First-principles data

1. enargite-type copper(I) tetrathiophosphate, copper self-interstitial: r²SCAN with HSE06 band edges (remark: further charges may be stable) spectral width of the emission at T = 300 K (h⁺ capture, initial q = -1) 0.30 eV
2. Zn4TeSe3 [P-43m], Te on Zn's site: DD-RSH-CAM 300 K emission peak width (FWHM) for capture of a CBM electron by the +1 charge state 0.39 eV
3. 3C-carborundum [#216], interstitial platinum atom: HSE06 (remark: further charges may be stable) spectral width of the emission at T = 300 K (h⁺ capture, initial q = 0) 0.38 eV
4. K3Na2P3Sn [#64], potassium-on-sodium antisite, crystallographic site 8d, x/a = 0.24, y/b = 0, z/c = 0: r²SCAN+rVV10 with HSE06 band edges 300 K emission peak width (FWHM) for capture of a CBM electron by the +1 charge state 0.35 eV
5. AlGePSr2 [#11], germanium-on-phosphorus antisite: r²SCAN+rVV10 with HSE06 band edges spectral width of the emission at T = 300 K (h⁺ capture, initial q = -1) 0.23 eV
6. Al2Mo3O12 [Pbcn], Si on Al's site: r²SCAN with HSE06 band edges (remark: further charges may be stable) spectral width of the emission at T = 300 K (h⁺ capture, initial q = 0) 0.77 eV
7. O16Sr2Zr7 [#148], vacant strontium site: r²SCAN with HSE06 band edges (remark: further charges may be stable) 300 K emission peak width (FWHM) for capture of a CBM electron by the +1 charge state 0.83 eV
8. 1T-HfS2 [P-3m1], V on Hf's site: r²SCAN+rVV10 with HSE06 band edges 300 K emission peak width (FWHM) for capture of a CBM electron by the 0 charge state 0.37 eV
9. O2ScSeY [#11], vacant scandium site: r²SCAN with HSE06 band edges 300 K emission peak width (FWHM) for capture of a CBM electron by the -2 charge state 0.48 eV
10. B2Cu2S3Se [#5], vacant sulfur site, Wyck. 4c, x/a = 0.25, y/b = 0.77, z/c = 0.31: r²SCAN with HSE06 band edges (remark: further charges may be stable) spectral width of the emission at T = 300 K (h⁺ capture, initial q = -1) 0.23 eV
11. AlCuTe4Zn2 [#121], cobalt-on-zinc substitution: r²SCAN+rVV10 with HSE06 band edges spectral width of the emission at T = 300 K (h⁺ capture, initial q = -1) 0.20 eV
12. Cu2MgSiSeS3 [Cm], P on Si's site: r²SCAN with HSE06 band edges spectral width of the emission at T = 300 K (h⁺ capture, initial q = 0) 0.35 eV
13. marcasite iron ditelluride [#58], bromine-on-tellurium substitution: r²SCAN with HSE06 band edges 300 K emission peak width (FWHM) for capture of a CBM electron by the +1 charge state 0.19 eV
14. zincblende GeSi, chromium-on-germanium substitution: r²SCAN with HSE06 band edges spectral width of the emission at T = 300 K (h⁺ capture, initial q = -1) 0.24 eV
15. O12Y4Zr3 [#2], nitrogen-on-oxygen substitution, 2i position, fractional coordinates 0.17, 0.43, 0.57: r²SCAN with HSE06 band edges 300 K emission peak width (FWHM) for capture of a CBM electron by the 0 charge state 0.71 eV
16. Ba2CaO6Pd3 [#69], fluorine-on-oxygen substitution, Wyckoff position 32p at (0.19, 0.12, 0.4): r²SCAN with HSE06 band edges (remark: further charges may be stable) 300 K emission peak width (FWHM) for capture of a CBM electron by the +1 charge state 0.58 eV
17. Al2F2GeO4 [#62], fluorine-on-oxygen antisite, Wyck. 4c, x/a = 0.03, y/b = 0.25, z/c = 0.28: r²SCAN with HSE06 band edges spectral width of the emission at T = 300 K (h⁺ capture, initial q = 0) 0.96 eV
18. antiperovskite BiMg3N, oxygen-on-bismuth substitution: r²SCAN with HSE06 band edges spectral width of the emission at T = 300 K (h⁺ capture, initial q = 0) 0.37 eV
19. tetragonal barium titanium oxide [#99], europium-on-barium substitution: HSE06 (remark: By its imaginary polar vibration the perfect crystal would distort at 0 K, and these numbers are for the undistorted form) spectral width of the emission at T = 300 K (h⁺ capture, initial q = 0) 0.60 eV
20. Be2S3Zn [#43], interstitial hydrogen atom: r²SCAN with HSE06 band edges 300 K emission peak width (FWHM) for capture of a CBM electron by the 0 charge state 0.62 eV
21. spinel Y2MgS4 [Fd-3m], interstitial Y: r²SCAN with HSE06 band edges (remark: further charges may be stable) spectral width of the emission at T = 300 K (h⁺ capture, initial q = +2) 0.31 eV
22. F5GaIn2 [#15], zinc-on-gallium substitution: r²SCAN+rVV10 with HSE06 band edges (remark: further charges may be stable) 300 K emission peak width (FWHM) for capture of a CBM electron by the 0 charge state 0.61 eV
23. Al2B2F2O6Sn [#141], sulfur-on-fluorine substitution: r²SCAN with HSE06 band edges 300 K emission peak width (FWHM) for capture of a CBM electron by the 0 charge state 0.67 eV
24. Pt2Se3Tl [#164], fluorine-on-selenium substitution: r²SCAN with HSE06 band edges 300 K emission peak width (FWHM) for capture of a CBM electron by the +1 charge state 0.21 eV
25. ilmenite-type magnesium titanium trioxide, interstitial hydrogen atom: r²SCAN with HSE06 band edges spectral width of the emission at T = 300 K (h⁺ capture, initial q = 0) 0.68 eV
26. As4Ga4HgSe [#160], vacant selenium site: r²SCAN+rVV10 with HSE06 band edges spectral width of the emission at T = 300 K (h⁺ capture, initial q = -1) 0.22 eV
27. Ca2ClO4V [#57], sulfur-on-chlorine substitution: r²SCAN with HSE06 band edges spectral width of the emission at T = 300 K (h⁺ capture, initial q = -1) 0.56 eV
28. CuAu-ordered AsGa2Sb [#115], antimony-on-gallium antisite: r²SCAN+rVV10 with HSE06 band edges (remark: further charges may be stable) spectral width of the emission at T = 300 K (h⁺ capture, initial q = 0) 0.24 eV
29. 1T-zirconium disulphide, niobium-on-zirconium substitution: HSE06 spectral width of the emission at T = 300 K (h⁺ capture, initial q = 0) 0.35 eV
30. BaZnF4 [Cmc21], K on Ba's site: r²SCAN with HSE06 band edges (remark: further charges may be stable) 300 K emission peak width (FWHM) for capture of a CBM electron by the 0 charge state 0.82 eV
31. CsTmZnSe3 [Cmcm], Se vacancy, site 8f at 0 0.38 0.56: r²SCAN+rVV10 with HSE06 band edges (remark: further charges may be stable) 300 K emission peak width (FWHM) for capture of a CBM electron by the +1 charge state 0.50 eV
32. ZnSiSb2 [I-42d], Sb on Si's site: r²SCAN+rVV10 with HSE06 band edges (remark: further charges may be stable) spectral width of the emission at T = 300 K (h⁺ capture, initial q = 0) 0.19 eV